{"formula": "Ti14V8SiCH3Se42", "sg": "P3", "xc": "r²SCAN+rVV10", "cell volume V [Å³]": 1470, "number of formula units Z": 1}
{"formula": "ThNI", "sg": "R-3m", "xc": "r²SCAN+rVV10", "unit cell volume (hexagonal axes) [Å³]": 473.0, "number of formula units Z": 6}
{"formula": "Hf4AlGeB2", "sg": "Amm2", "xc": "DFT (PBEsol)", "unit cell volume [Å³]": 273.5, "number of formula units Z": 2}
{"formula": "CuGaCl4", "sg": "I-4", "xc": "WC", "unit-cell volume [Å³]": 291.4, "number of formula units Z": 2}
{"formula": "LiFeO2", "sg": "Fdd2", "xc": "hybrid DFT (HSE06)", "volume of the unit cell (Z = 16) [Å³]": 819.8}
{"formula": "sodalite-type Ca4Al6O12Te", "xc": "DFT (r2SCAN)", "volume of the conventional unit cell [Å³]": 768.7, "number of atoms in the cell": 46, "volume per atom [Å³]": 16.71}
{"formula": "TaCl5", "sg": "C2/m", "xc": "rev-vdW-DF2", "volume of the conventional unit cell [Å³]": 1902, "number of atoms in the cell": 72}
{"formula": "MnCoTi2O6", "sg": "R3", "xc": "rigid-ion Morse (force field)", "cell volume V (hexagonal axes) [Å³]": 316.2, "number of atoms in the cell": 30}
{"formula": "LiPd3H2", "sg": "Pmm2", "xc": "DFT (r2SCAN)", "unit cell volume (Z = 1) [Å³]": 62.76}
{"formula": "TaW", "sg": "Cmmm", "xc": "DFT (PBE)", "cell volume V [Å³]": 68.18, "number of atoms in the cell": 4, "volume per atom [Å³]": 17.04}
{"formula": "Ta2WVC4", "sg": "Amm2", "xc": "r²SCAN+SOC", "cell volume (16 atoms) [Å³]": 171.3, "volume per atom [Å³]": 10.71}
{"formula": "Cu2VSe2S2", "sg": "Cmm2", "xc": "r²SCAN+D3(BJ)", "cell volume V [Å³]": 301.2, "number of formula units Z": 2}
{"formula": "B1 LuN", "xc": "B3LYP", "unit cell volume (8 atoms) [Å³]": 110.4, "volume per atom [Å³]": 13.80}
{"formula": "Te", "sg": "Pm-3m", "xc": "DFT (r2SCAN)", "unit cell volume (1 atom) [Å³]": 32.47, "volume per atom [Å³]": 32.47}
{"formula": "Li2HgSiS2Se2", "sg": "Fmm2", "xc": "DFT (r2SCAN)", "unit cell volume [Å³]": 713.4, "number of formula units Z": 4}
{"formula": "MgHfZn", "sg": "I4mm", "xc": "DFT (LDA)", "unit-cell volume (Z = 2) [Å³]": 106.8, "volume per atom [Å³]": 17.80}
{"formula": "Sb2Te2O7", "sg": "C2/m", "xc": "r²SCAN+rVV10", "unit cell volume [Å³]": 350.2, "number of atoms in the cell": 22}
{"formula": "TaWN2", "sg": "P3m1", "xc": "DFT (PBEsol)", "cell volume V (8 atoms) [Å³]": 98.07}
{"formula": "A-site-ordered perovskite NdCu3Fe4O12", "xc": "r²SCAN+U", "conventional cell volume [Å³]": 405.6, "number of atoms in the cell": 40, "volume per atom [Å³]": 10.14}
{"formula": "TiPt3S3Se5", "sg": "P3m1", "xc": "HSE06+D3(BJ)", "volume of the conventional unit cell [Å³]": 227.5, "number of atoms in the cell": 12}
{"formula": "CsSrTeF", "sg": "P4/nmm", "xc": "DFT (LDA)", "conventional cell volume (Z = 2) [Å³]": 229.7}
{"formula": "MgZnSi2O6", "sg": "I222", "xc": "DFT (PBEsol)", "cell volume V [Å³]": 562.6, "number of atoms in the cell": 40, "volume per atom [Å³]": 14.07}
{"formula": "NbNBr2", "sg": "Cmcm", "xc": "r²SCAN+D4", "cell volume V (16 atoms) [Å³]": 490.4, "volume per atom [Å³]": 30.65}
{"formula": "FePd8Cu2", "sg": "C2/m", "xc": "PET-OMat-S (machine-learned potential)", "unit cell volume (Z = 2) [Å³]": 318.7, "volume per atom [Å³]": 14.49}